DFT results

Task: estimate the PET-OMat-S (machine-learned potential) result for Ga₃InN₂As₂ [P4̄m2].
Answer: unit cell volume (8 atoms) 144.7 Å³

Task: estimate the BEEF-vdW result for Y2Al [Pnma].
Answer: unit-cell volume 317.5 Å³, number of formula units Z 4 and volume per atom 26.46 Å³

Task: estimate the HSE06 result for LaGdON [P2/m].
Answer: volume of the unit cell 129.4 Å³ and number of formula units Z 2

Q: What does HSE06 give for Ti2CuAl [P4/mmm]?
A: The unit cell volume (Z = 1) is 61.16 Å³ and the volume per atom is 15.29 Å³.

Task: estimate the PBE+U result for Fe₃SbO₄F₃ [R32].
Answer: unit-cell volume (hexagonal axes) 713.1 Å³ and number of atoms in the cell 33

Q: What does PET-OMat-S (machine-learned potential) give for NiPt₂Co [P3m1]?
A: The cell volume is 54.38 Å³ and the number of formula units Z is 1.

Q: What does r2SCAN give for AuPd₂Cs₂ [R3̄m]?
A: The conventional cell volume (hexagonal axes, 15 atoms) is 631.2 Å³.

Q: What does SevenNet-0 (machine-learned potential) give for ZrY₂O₅ [Cmcm]?
A: The volume of the unit cell (32 atoms) is 463.8 Å³.